r2SCAN predicts that Y$_{2}$TeSe$_{3}$ in Imm2 has a unit cell volume of 316.7 Å³ and a number of formula units Z of 2.

r2SCAN+U+rVV10 gives Cu$_{3}$O$_{4}$ in P$\bar{1}$ a volume of the conventional unit cell of 83.58 Å³ and a number of atoms in the cell of 7.

PBEsol predicts that Mg3Cu3Ge in R-3m has a cell volume (hexagonal axes) of 342.4 Å³ and a number of atoms in the cell of 21.

r2SCAN+rVV10 predicts that Ba$_{3}$TiSb$_{3}$ in Cmce has a volume of the unit cell of 2177 Å³ and a number of atoms in the cell of 56.

MACE-MPA-0 (machine-learned potential) gives Mo2Nb4C3N3 in P3m1 a volume of the conventional unit cell (Z = 1) of 129.7 Å³ and a volume per atom of 10.81 Å³.

PBEsol gives Ba$_{2}$ZrSnO$_{6}$ in P4/mmm a conventional cell volume of 143.3 Å³ and a number of formula units Z of 1.

r2SCANh gives In$_{2}$Ga$_{2}$PSb$_{3}$ in P$\bar{4}$m2 a unit cell volume of 233.9 Å³ and a number of formula units Z of 1.

PET-OMAD-S (machine-learned potential) gives CuInSe$_{2}$ (copper indium diselenide) in P3m1 a conventional cell volume (4 atoms) of 96.08 Å³ and a volume per atom of 24.02 Å³.

r2SCAN gives HgInF6 in P-1 a conventional cell volume of 119.0 Å³, a number of atoms in the cell of 8 and a volume per atom of 14.88 Å³.

r2SCAN+U predicts that Li$_{2}$MnW$_{3}$O$_{12}$ in P2/c has a unit cell volume (36 atoms) of 378.4 Å³ and a volume per atom of 10.51 Å³.

PET-OMAD-S (machine-learned potential) predicts that VW3Ge2Si6 in C2/m has a conventional cell volume of 325.7 Å³, a number of formula units Z of 2 and a volume per atom of 13.57 Å³.

PBE gives CdCo$_{3}$O$_{4}$ in P3m1 a unit cell volume of 103.5 Å³ and a number of atoms in the cell of 8.

r2SCAN+SOC gives Y4HfZrZn6 in C2/m a cell volume V of 501.9 Å³ and a number of atoms in the cell of 24.

r2SCAN predicts that TiNiGe$_{2}$ in Pmn2$_{1}$ has a conventional cell volume (8 atoms) of 117.8 Å³.

PET-OMAD-S (machine-learned potential) predicts that GaB$_{3}$N$_{3}$P in P3m1 has a cell volume (Z = 1) of 68.95 Å³ and a volume per atom of 8.619 Å³.

MACE-MPA-0 (machine-learned potential) gives La$_{6}$As$_{2}$PSb$_{3}$ in C2/m a volume of the conventional unit cell of 768.0 Å³ and a number of atoms in the cell of 24.

CHGNet 0.3.0 (machine-learned potential) predicts that antifluorite sodium selenide has a volume of the unit cell (12 atoms) of 322.5 Å³.

r2SCAN+rVV10 predicts that GeSbTe$_{3}$ in P2$_{1}$/m has a unit cell volume (Z = 2) of 302.7 Å³ and a volume per atom of 30.27 Å³.

PBEsol predicts that Mn$_{5}$Fe in P$\bar{6}$m2 has a volume of the conventional unit cell of 61.83 Å³ and a number of formula units Z of 1.

SevenNet-0 (machine-learned potential) predicts that BaCaAu2Bi2 in C2/m has a conventional cell volume of 358.7 Å³, a number of formula units Z of 2 and a volume per atom of 29.89 Å³.

HSE06 predicts that PtIrGe$_{2}$ in Pmc2$_{1}$ has a unit cell volume (Z = 2) of 126.1 Å³ and a volume per atom of 15.76 Å³.

r2SCAN+rVV10 predicts that Li2ZrN2 in P-3m1 has a unit cell volume of 50.20 Å³ and a number of atoms in the cell of 5.

HSE06 predicts that Hg$_{4}$Se$_{3}$S in Amm2 has a conventional cell volume of 483.6 Å³ and a number of formula units Z of 2.

PET-OMat-S (machine-learned potential) predicts that ZrBi in P6$_{3}$/mmc has a unit cell volume (Z = 4) of 217.0 Å³.

r2SCAN+rVV10 gives WTaS$_{3}$Se in P3m1 a cell volume V of 116.1 Å³ and a number of formula units Z of 1.

r2SCAN predicts that Hf4MnRu3 in P4/mmm has a unit cell volume (Z = 1) of 132.3 Å³.

SevenNet-0 (machine-learned potential) predicts that CuAu-ordered InGaSb$_{2}$ has a conventional cell volume of 133.1 Å³ and a number of atoms in the cell of 4.

rev-vdW-DF2 gives Mg$_{2}$SeTe in R3m a volume of the unit cell (hexagonal axes, 12 atoms) of 359.9 Å³.

mBEEF gives Hf3Ge in Pm-3m a volume of the unit cell of 76.08 Å³ and a number of formula units Z of 1.

PBEsol predicts that ZrNi2Si in P63/mmc has a volume of the conventional unit cell of 108.3 Å³ and a number of formula units Z of 2.

vdW-DF2 gives Zn$_{3}$In$_{3}$AsP$_{2}$Te$_{3}$ in Cm a cell volume V of 744.9 Å³ and a number of formula units Z of 2.

PET-OMat-S (machine-learned potential) predicts that Ga$_{2}$Al$_{3}$PBi$_{4}$ in R3m has a volume of the unit cell (hexagonal axes, Z = 3) of 923.8 Å³ and a volume per atom of 30.79 Å³.